{"compound": "Ti-Mo-Al compound Ti₂MoAl", "space_group": "No. 123", "method": "r2SCAN", "magnitude of e²qQ/h at the Mo site [MHz]": 3.19, "frequency of the uppermost Mo NQR line [MHz]": 0.958, "electric field gradient V_zz at Al [×10²¹ V/m²]": -1.59, "EFG asymmetry parameter η at the Al site": 0.00, "magnitude of e²qQ/h at the Al site [MHz]": 5.65, "frequency of the uppermost Al NQR line [MHz]": 1.70}
{"compound": "Ba2Mg6Ag3", "space_group": "P-62m", "method": "r2SCAN", "G-modulus [GPa]": 11.9, "tensile modulus [GPa]": 31.6, "Poisson ratio (ν)": 0.33, "calculated density [g/cm³]": 4.03, "bulk modulus (K) [GPa]": 31.3, "universal anisotropy": 0.02}
{"compound": "Na3BiMg2O6", "space_group": "C2/m", "method": "r2SCAN", "rms displacement u_rms of Mg along [100] at T = 298 K [Å]": 0.069, "b-axis RMS displacement of Mg at 298 K [Å]": 0.069, "rms vibrational amplitude of magnesium in the c direction at 298 K [Å]": 0.079, "rms displacement u_rms of O along [100] at T = 298 K [Å]": 0.074, "b-axis RMS displacement of O at 298 K [Å]": 0.074, "rms vibrational amplitude of oxygen in the c direction at 298 K [Å]": 0.077}
{"compound": "Si", "space_group": "No. 55", "method": "r2SCAN", "convex hull distance ΔE_hull [meV atom⁻¹]": 75, "atomisation energy per atom [eV/atom]": 4.59, "calculated density [g/cm³]": 2.23, "experiment": "Si (Fd-3m): cohesive energy = 4.62 eV per atom; Si (phase not stated): density = 2.33 g/cm³ (p+ diffused layer)"}
{"compound": "a-Hf₂₀.₁Ta₉.₁Bi₃.₂O₆₇.₆", "method": "r²SCAN with HSE06's shift", "remark": "a learned potential made the glass", "calculated E_Tauc [eV]": 4.629, "n at 633 nm": 2.122}
{"compound": "SiClF₃", "space_group": "No. 36", "system": "4 GPa", "method": "PBE0", "calculated direct gap E_g,dir [eV]": 8.956}
{"compound": "BaIn₂O₄ (barium indium oxide)", "space_group": "No. 14", "method": "r2SCAN", "net magnetic moment μ [μ_B/atom]": 0.00}
{"compound": "SrPdPO₆", "space_group": "No. 149", "method": "HSE06", "E_form [eV/atom]": -1.54}
{"compound": "MgIn₂SnAs₄ (magnesium indium tin arsenide)", "space_group": "No. 121", "system": "Ni_Sn", "method": "the study of a defect (r²SCAN+rVV10, against HSE06's band edges)", "ΔH_f of the defect at E_F = E_VBM + E_g/2 in its most favorable growth limit [eV]": 2.45}
{"compound": "C₆H₁₁Cl₁₃N₂Zn₆", "space_group": "No. 5", "method": "r²SCAN+rVV10", "electron effective mass along an axis tilted 2 degrees from [101] [m0]": 0.89, "effective electron mass m*_e (⊥ to that direction) [m0]": 0.60}
{"compound": "Pd-Zn-Al compound Pd₂Zn₃Al", "space_group": "No. 15", "method": "r2SCAN", "bulk modulus B [GPa]": 143}
{"compound": "BaMg₂P₂ (barium magnesium phosphide)", "space_group": "No. 70", "method": "r²SCAN+rVV10", "hydrostatic pressure coefficient of the energy gap [meV/GPa]": -17.1, "calculated volume deformation potential of the band gap a_V [eV]": 0.92, "calculated volume deformation potential of the minimum direct band gap [eV]": 0.87, "bulk modulus (K) [GPa]": 54.0}
{"compound": "KLiCu₂Br₄ (potassium lithium copper bromide)", "space_group": "No. 23", "system": "+0.5% [010] uniaxial strain", "method": "PBEsol", "softest optical mode frequency at q = 0 (negative if unstable) [cm^-1]": 28.12}
{"compound": "InGaZnO₄ (indium gallium zinc oxide)", "space_group": "No. 10", "system": "Li_Zn-V_Ga pair, ordered mixed crystal", "method": "HSE06", "remark": "Li_Zn–v_Ga(0) can rearrange into a lower defect; Li_Zn–v_Ga can rearrange into a lower defect", "defect magnetic moment μ in the q = 0 state [μB]": 2}
{"compound": "LiGd(CN₂)₂", "space_group": "No. 11", "method": "r2SCAN", "5d-projected electron count per Gd site in the occupied bands": 1.3, "DOS-weighted average of E − E_VBM over occupied Gd 5d states [eV]": -3.86, "4f-projected electron count per Gd site in the occupied bands": 7.1, "DOS-weighted average of E − E_VBM over occupied Gd 4f states [eV]": -3.58, "2p-projected electron count per C site in the occupied bands": 1.9, "DOS-weighted average of E − E_VBM over occupied C 2p states [eV]": -4.83}
{"compound": "YCrMnSi2", "space_group": "I-4m2", "method": "r2SCAN", "bare intraband plasma frequency ħω_p [eV]": 2.26, "smallest eigenvalue of the unscreened plasma frequency tensor [eV]": 2.20, "lowest bulk plasmon energy [eV]": 16.70, "solar absorptivity of the opaque material [%]": 52, "visible transmittance T_vis at a film thickness of 10 nm [%]": 23, "hyperbolic window width [eV]": 0.00}
{"compound": "Ba₃V₂S₇ (barium vanadium sulfide)", "space_group": "No. 173", "method": "r²SCAN+rVV10", "convex hull distance ΔE_hull [meV atom⁻¹]": 0.0, "atomisation energy per atom [eV/atom]": 5.01, "calculated density [g/cm³]": 3.86}
{"compound": "MgHgCd₂Se₄ (magnesium mercury cadmium selenide)", "space_group": "No. 121", "system": "Al_Mg", "method": "HSE06", "(+/0) level relative to the valence band maximum [eV]": 1.59, "donor ionization energy (+/0) [eV]": 0.01}
{"compound": "Bi(HSeO3)(SeO3)", "space_group": "Cc", "system": "electrons", "method": "HSE06 + spin-orbit coupling", "(PF/τ)_max (300 K) [×10¹⁰ W/(m K² s)]": 7.5, "(PF/τ)_max (600 K) [×10¹⁰ W/(m K² s)]": 14, "(PF/τ)_max (900 K) [×10¹⁰ W/(m K² s)]": 19}
{"compound": "tephroite (Mn₂SiO₄)", "method": "derived from the RPA on the spins' coupling (on r²SCAN+U's orbitals)", "RPA stabilization energy of the lowest antiferro- or ferrimagnetic order over FM [meV per magnetic atom]": 20}
{"compound": "TaMoS₄ (tantalum molybdenum sulfide)", "space_group": "No. 8", "method": "r²SCAN+rVV10", "5d-projected electron count per Ta site in the occupied bands": 3.8, "4d-projected electron count per Mo site in the occupied bands": 5.1, "DOS-weighted average of E − E_VBM over occupied Mo 4d states [eV]": -2.89, "3p-projected electron count per S site in the occupied bands": 4.3, "DOS-weighted average of E − E_VBM over occupied S 3p states [eV]": -3.15}
{"compound": "M-type HoTaO₄", "system": "Ta_Ho", "method": "r²SCAN with HSE06 band edges", "remark": "further charges may be stable", "ZPL (h⁺ capture at q = +1) [eV]": 3.97, "relaxation energy for hole capture in charge state +1 [eV]": 0.91, "avg. phonon energy (h⁺ capture at q = +1) [meV]": 73, "Huang–Rhys factor (lower bound) for hole capture in the +1 charge state": 12.4, "classical hole capture barrier (q = +1) [eV]": 2.56, "photoluminescence peak energy for radiative recombination of a valence-band hole with the defect in charge state +1 [eV]": 3.06}
{"compound": "Ni-Rh compound Ni₇Rh₃", "space_group": "No. 12", "method": "r2SCAN", "G-modulus [GPa]": 104, "tensile modulus [GPa]": 270, "Poisson ratio (ν)": 0.30, "calculated density [g/cm³]": 10.2, "bulk modulus (K) [GPa]": 225, "universal anisotropy": 0.73}
{"compound": "B₂NP", "space_group": "No. 115", "system": "-2% [001] uniaxial strain", "method": "HSE03", "calculated direct gap E_g,dir [eV]": 1.070}
{"compound": "Co2FeGeO6", "space_group": "R3", "method": "r²SCAN+U", "convex hull distance ΔE_hull [meV atom⁻¹]": 41, "calculated density [g/cm³]": 5.92}
{"compound": "Cs₂BeMoO₄ (cesium beryllium molybdenum oxide)", "space_group": "No. 82", "method": "r2SCAN", "mean atomic volume [Å3/atom]": 17.0}
{"compound": "Ho₃GaO₆ (holmium gallium oxide)", "space_group": "No. 36", "method": "r2SCAN", "conduction-band density-of-states effective mass [m0]": 0.44, "conduction-band effective DOS at 300 K [per cm³]": 7.4e+18, "gap to the next-higher conduction band [eV]": 1.05, "effective mass (holes) [m0]": 2.1, "valence band DOS mass [m0]": 4.1, "effective valence band density of states (300 K) [per cm³]": 2.1e+20}
{"compound": "Cs7B12H12", "space_group": "Pm-3", "system": "wavelength: 555, thickness: 200", "method": "r²SCAN, for the best-conducting or the mean polarisation", "ħω_p of the lowest plasmon (most conductive polarisation or polarisation average) [eV]": 1.74}
{"compound": "CdPb₄SeTe₄", "space_group": "No. 44", "method": "r2SCAN", "bulk modulus B [GPa]": 30}
{"compound": "Ag-Al compound AgAl₅", "space_group": "No. 2", "method": "r2SCAN", "E_form [eV/atom]": 0.02}
{"compound": "K₃LiPa₂S₆ (potassium lithium protactinium sulfide)", "space_group": "No. 12", "method": "r²SCAN+rVV10", "convex hull distance ΔE_hull [meV atom⁻¹]": 8, "atomisation energy per atom [eV/atom]": 4.83, "calculated density [g/cm³]": 4.13, "formation enthalpy with spin-orbit coupling [eV/atom]": -1.778}
{"compound": "Ca₃Si₂O₇", "space_group": "No. 46", "method": "GW (G0W0@r²SCAN)", "calculated band gap [eV]": 7.75}